{"formula": "LaCoCuSi2", "sg": "I-4m2, No. 119", "xc": "DFT-PBEsol", "cell volume (Z = 2) [Å³]": 161.3}
{"formula": "GaAlAs2", "sg": "Cm, No. 8", "xc": "GFN1-xTB (tight binding)", "cell volume [Å³]": 547.4, "number of atoms in the cell": 24, "volume per atom [Å³]": 22.81}
{"formula": "WReTe2", "sg": "Pm, No. 6", "xc": "r2SCAN+rVV10", "cell volume [Å³]": 323.8, "number of formula units Z": 3, "volume per atom [Å³]": 26.98}
{"formula": "BaSr2TiO5", "sg": "P4/ncc, No. 130", "xc": "r2SCAN+U", "cell volume (Z = 4) [Å³]": 573.1}
{"formula": "Ba4ZrNb9O18", "sg": "I4/mmm", "xc": "DFT-r2SCAN", "cell volume [Å³]": 865.3, "number of formula units Z": 2}
{"formula": "ReCoC", "sg": "P6_3mc, No. 186", "xc": "DFT-r2SCAN", "cell volume [Å³]": 63.12, "number of atoms in the cell": 6}
{"formula": "chalcopyrite CuGaS2", "sg": "I-42d", "xc": "DFT-PBEsol", "cell volume [Å³]": 292.3, "number of formula units Z": 4}
{"formula": "cubic SnO2", "sg": "Pa-3, No. 205", "xc": "r2SCAN+rVV10", "cell volume [Å³]": 131.8, "number of formula units Z": 4}
{"formula": "Au", "sg": "P6/mmm, No. 191", "xc": "SOGGA", "cell volume (1 atom) [Å³]": 17.97}
{"formula": "Ti2TaWRu4", "sg": "P4/mmm, No. 123", "xc": "PET-OMat-S (machine-learned potential)", "cell volume [Å³]": 120.8, "number of atoms in the cell": 8}
{"formula": "Nb2CSe2", "sg": "P-3m1, No. 164", "xc": "optB88-vdW", "cell volume (Z = 1) [Å³]": 88.72, "volume per atom [Å³]": 17.74}
{"formula": "In2Ga3Al2N7", "sg": "R3m, No. 160", "xc": "DFT-r2SCAN", "cell volume (hexagonal axes, 42 atoms) [Å³]": 516.0}
{"formula": "Zr3HfTi2Ge2Si", "sg": "Amm2, No. 38", "xc": "PET-OMat-S (machine-learned potential)", "cell volume (18 atoms) [Å³]": 335.5, "volume per atom [Å³]": 18.64}
{"formula": "Ba2Cu8S7", "sg": "I-4m2, No. 119", "xc": "DFT-r2SCAN", "cell volume (34 atoms) [Å³]": 606.6}
{"formula": "Sr2Sb2O7", "sg": "Cmc2_1, No. 36", "xc": "DFT-PBEsol", "cell volume [Å³]": 617.8, "number of formula units Z": 4}
{"formula": "YGeH", "sg": "Cmcm, No. 63", "xc": "vdW-DF-cx", "cell volume (Z = 4) [Å³]": 181.4}